First-principles data

Sr2La2O5(001) surface (space group Cmce, No. 64), 10.2 Å thick layer | vdW-DF-C09 (remark: doubtful: it includes the strain energy of another functional's geometry) | surface energy σ: 1.7 J/m²
Mn6O11F (space group Amm2, No. 38) | HSE06 hybrid DFT | computed bandgap Eg for a single spin orientation: 1.95 eV
NiFe2Ti3(PO4)6 (space group P1, No. 1) | r2SCAN+U | electron effective mass m*: 25.00 mₑ
Ag2Al2Te3Se (space group C2, No. 5) | r2SCAN meta-GGA | fixed-lattice dE_CBM/dT at room temperature: -0.19 meV/K | zero-point shift ΔE_CBM excluding lattice expansion: -24 meV | CBM renormalization at room temperature without thermal expansion: -66 meV
Ba2P7Br (space group P2_1/m, No. 11) | AM05 | computed largest Eg near the Fermi energy: 1.655 eV | computed E_LUMO − E_HOMO: 1.655 eV
CrRu5Si4 (space group P4/mmm, No. 123) | HSE06 hybrid DFT (remark: not the ground state) | mean density of states in a window of roughly ±0.2 eV centred on EF: 0.189 states/eV per atom | maximum site-projected spin moment: 3.014 μB
ordered Ti0.5Zr0.5O2 (space group C2/m, No. 12), -3% [001] uniaxial strain | DFT (PBEsol) | V/N: 13 A^3/atom
GdCl2F (space group C2/c, No. 15) | r2SCAN meta-GGA | V/N: 21 A^3/atom
Ta4MoRh (space group P4/mmm, No. 123) | r2SCAN meta-GGA | Fermi-level DOS including spin-orbit effects: 0.55 per eV per atom
Sc2GeSe (space group R-3m), +2.25% shear strain between [0001] and [1-100] | HISS | mean density of states in a window of roughly ±0.2 eV centred on EF: 0.093 states/eV per atom | strain-induced change in total energy: 2.111 meV atom⁻¹ | shear stress τ: 1.450 GPa
Mg2ZnS3 (space group Cc, No. 9), T = 300 K | r2SCAN meta-GGA | κph ∥ a: 14 W m-1 K-1 | κ_lat (b axis): 12 W m-1 K-1 | phonon thermal conductivity parallel to c: 14 W m-1 K-1
CuAlTeS (space group Cc), interstitial H | r2SCAN with HSE06 band edges | zero-phonon line energy E_ZPL for capture of an electron by the defect with charge 0: 1.54 eV | reorganisation energy λ for electron capture by a centre of charge 0: 0.35 eV | average phonon energy for electron capture in charge state 0: 88 meV | classical electron capture barrier ΔEb (initial charge 0): 1.00 eV | PL peak position for radiative electron capture by the 0 charge state: 1.19 eV | free-to-bound emission linewidth at room temperature (electron capture in charge state 0): 0.43 eV